DFT results

La₆MnBr₁₀ [P1̄, triclinic]
functional: r²SCAN+rVV10
electron density of states mass: 9.4 m_e
effective density of conduction states at 300 K: 7.2e+20 per cm³
distance to the next conduction band of its spin: 0.09 eV
hole mass: 2.9 m_e
hole density of states mass: 2.2 m_e
effective density of valence states at 300 K: 8e+19 per cm³

Gd2ZnTiO6 [P21/c], at 300 K
functional: DFT-r2SCAN
lattice thermal conductivity: 3.6 W/(m K)
isotopically pure lattice thermal conductivity: 3.6 W/(m K)
lattice thermal conductivity in 100 nm grains: 2.6 W/(m K)
lattice thermal diffusivity: 1.3 mm²/s
isochoric heat capacity: 2.86 MJ/(m³ K)
heat capacity weighted anharmonic linewidth percent of frequency: 3.5

Pu₂Rh₃P [R3̄m, rhombohedral]
functional: DFT-r2SCAN
nearest neighbours (Rh–P): 2.48 Å
nearest neighbours (Pu–Pu): 2.72 Å

Ca₂Y₄Au₄ZnAgIn₆ [Imm2, orthorhombic]
functional: PET-MAD-S 1.6 (machine-learned potential)
transverse speed of sound in a polycrystal: 1.848 km/s
elastic Debye temperature: 216.9 K